Calculated properties

With WC, we obtain for NiB (Cmcm) an electronic DOS in a window of about ±0.2 eV centered on the Fermi energy of 0.290 states/eV per atom and an average Fermi velocity of 4.426 10⁵ m/s. Calculations on the crystalline TiN/a-HfO2 interface, interfacial oxygen 4.5 nm⁻² with r2SCAN with HSE06 band edges (remark: a learned potential made the glass; doubtful) yield a ΦBp of 2.985 eV. Calculations on CsCeSeS (P-6m2, No. 187) with r2SCAN+rVV10 shifted to the HSE06 gap yield a static index of refraction (electronic only) of 2.04, a high-frequency dielectric constant ε∞ of 4.18, an optical constant n at 589 nm of 2.11, a static electronic birefringence of 0.067, a 589 nm birefringence of 0.082 and an Abbe value of 21. With r²SCAN, we obtain for the ZnPdF6(01-12) surface (R-3, No. 148) a γ_surf of 0.41 J/m². With r²SCAN, we obtain for Au2ZnGa2 (P-3m1, No. 164) a density of 11.2 g/cm3. Calculations on MgFe2O4 (Imma) with GGA-PBEsol (remark: in the model cell's axes, which needn't be the real crystal's) yield an elastic stiffness constant C11 of 240 GPa, an elastic stiffness constant C12 of 109 GPa, an elastic stiffness constant C13 of 101 GPa, an elastic stiffness constant C33 of 228 GPa, an elastic stiffness constant C44 of 88.0 GPa and an elastic stiffness constant C66 of 53.5 GPa. With mBEEF, we obtain for Pb2CuAuO4 (P4/mmm, No. 123) (on the lattice of Ba2CuAuO4) an electronic DOS in a window of about ±0.2 eV centered on the Fermi energy of 0.564 states/eV per atom. With r²SCAN, we obtain for MgCd3O4 (Cmmm) an atomic volume of 12.2 Å³/atom. With r2SCAN+rVV10 shifted to the HSE06 gap, we obtain for RbPaF6 (Cmme) a refractive index along the a axis at 589 nm of 1.50, a b-axis refractive index at 589 nm of 1.49 and a refractive index along the c axis at 589 nm of 1.55. With r²SCAN, we obtain for La3MnInS7 (P6_3, No. 173) a B/G of 1.93, a longitudinal wave speed cL of 4.41 km s⁻¹, a transverse wave speed cT of 2.44 km s⁻¹, a mean sound velocity vm of 2.72 km s⁻¹, a Debye characteristic temperature of 281 K and a lower limit of lattice thermal conductivity of 0.62 W/(m K). Calculations on MgCm2VO6 (C2/m, No. 12) with r2SCAN+U yield a hole effective mass along the b axis of 2.2 mₑ and an effective hole mass along a direction tilted 2° from the c axis of 4.2 mₑ. With r2SCAN + SOC, we obtain for LaCo2SiP (I4mm, No. 107) a La orbital magnetic moment (spin quantization axis along c) of -0.001 μ_B, a Co orbital magnetic moment (spin quantization axis along c) of 0.027 μ_B and a Si orbital magnetic moment (spin quantization axis along a) of 0.000 μ_B. Calculations on Ti9O2N4 (P-3c1, No. 165) with r²SCAN yield an E_f of -1.85 eV atom⁻¹. With r²SCAN, we obtain for MgV4S8 (F-43m, No. 216) (at 600 K) a third-order force as a percentage of the second-order force for classical thermal displacements of 23, a percentage share of four-phonon interactions in the scattering of heat-conducting phonons of 5 and a percentage contribution of tunneling to thermal conductivity of 5. Calculations on YAu2Ga2 (I4/mmm, No. 139) with r²SCAN yield a resistivity × MFP, worst axis of 13.0 ×10⁻¹⁶ Ω m². Calculations on IrPTe (Pbca, No. 61) with r2SCAN + SOC (remark: The undoped crystal's own electrons and holes change the coefficient by 10 μV/K or more up to 10¹⁸ per cm³ at 900 K, and the second set's often at heavier doping and lower temperature too. Those values hang on the gap, and on giving electrons and holes the same relaxation time. r2SCAN usually makes a gap too narrow. HSE06 gives these bands a gap of 1.54 eV) yield an undoped a-axis Seebeck coefficient at 600 K of 100 μV/K, a Seebeck coefficient Sb of the undoped material at 600 K of -159 μV/K, a Seebeck coefficient Sb of the undoped material at 900 K of -107 μV/K, an undoped thermopower at 600 K with ∇T along c of -137 μV/K and an undoped thermopower at 900 K with ∇T along c of -87 μV/K. Calculations on YbMnO4 (I4_1/amd, No. 141) with r2SCAN+U yield a saturation magnetic polarisation Js of 0.15 T and a P(EF) of 100 %. Calculations on EuYSi4N7 (P63mc) with r²SCAN (remark: has imaginary modes; without LO-TO splitting) yield a highest optical phonon frequency at Γ of 1057 cm⁻¹. Calculations on C2H12Br4HgN2O (P2_1/m, No. 11) with r2SCAN+rVV10 yield an average electron effective mass of 0.73 mₑ. With optPBE-vdW, we obtain for ScZrRuCo (P4mm, No. 99) an elastic stiffness constant C13 of 81.54 GPa, an elastic stiffness constant C33 of 257.7 GPa, an elastic stiffness constant C44 of 50.24 GPa, a Poisson's ratio from the Hill-averaged bulk and shear moduli of 0.304, a vL (polycrystal) of 5.593 km s⁻¹ and an isotropic aggregate VS of 2.968 km s⁻¹. Calculations on Ta2Nb2AsN3 (Pmm2, No. 25) (-1.6% biaxial strain in the (001) plane) with r²SCAN (remark: without LO-TO splitting) yield a highest optical phonon frequency at Γ of 552 cm⁻¹. Calculations on EuAl3(BO3)4 (C2, No. 5) with r²SCAN yield a √⟨u²⟩ per Cartesian component for Eu at 0 K of 0.033 Å, a √⟨u²⟩ per Cartesian component for Al at 0 K of 0.043 Å, a √⟨u²⟩ per Cartesian component for B at 0 K of 0.050 Å and a √⟨u²⟩ per Cartesian component for O at 0 K of 0.052 Å. Calculations on amorphous Zr38Nb33Hf29 oxide with r2SCAN+rVV10 (remark: a learned potential made the glass) yield a Cahill minimum lattice thermal conductivity at room temperature of 0.95 W/(m K), a Cahill–Pohl κ_min(T → ∞) of 1.1 W/(m K), a longitudinal elastic wave speed of 5.07 km s⁻¹ and a S-wave velocity of 2.71 km s⁻¹. Calculations on MnPdRuO6 (C2/c, No. 15) with r2SCAN+U yield a saturation magnetic polarisation Js of 0.12 T. With HSE, we obtain for Co2Pd2Cu3 (Imm2, No. 44) (+2% uniaxial strain along [100]) a calculated electronic band gap of 0.00 eV. With r²SCAN, we obtain for NbMo5PtCu (Pmm2, No. 25) an electronic DOS in a window of about ±0.2 eV centered on the Fermi energy of 1.017 states/eV per atom. Calculations on beta-BeCl2 with r2SCAN + SOC yield a valence-band spin splitting Δv of 0.00 meV, a linear spin-splitting coefficient for holes of 0.00 eV Å, a CB spin splitting of 0.00 meV and a conduction-band spin-splitting constant α of 0.00 eV Å. Calculations on Pm-3m CoAl(110) on Im-3m W(110) with r2SCAN+rVV10 yield a work of separation (WoS) of 5.17 J/m², a shortest film–substrate distance of 2.55 Å and a contact potential Vc of 0.0426 eV. Calculations on a film of orthorhombic TiGe2(010) on hexagonal SrCuAs(0001) with r2SCAN+rVV10 yield a shortest film–substrate distance of 3.13 Å and an interface dipole of 2.44 eV. Calculations on TlGaF6 (R-3, No. 148) with DD-RSH-CAM yield a calculated electronic band gap of 8.39 eV. Calculations on Pt7Pb (Fm-3m, No. 225) (+2% biaxial strain in the (110) plane) with GFN1-xTB (tight binding) yield an atomic volume of 17.9 Å³/atom. Calculations on CaPdCu2Ga4 (R-3m, No. 166) with r²SCAN yield a resistivity × MFP, worst axis of 112 ×10⁻¹⁶ Ω m².